DFT results

Sc8SiAs3Te4 (space group R-3m, no. 166) by r²SCAN (remark: metallic, and in good metals electrons carry most of the heat) => B/G 1.51, longitudinal elastic wave velocity (vl) 5.35 km s⁻¹, transverse sound velocity 3.17 km s⁻¹, average acoustic velocity 3.52 km s⁻¹, Debye temperature θD 368 K, κL,min 0.81 W/m-K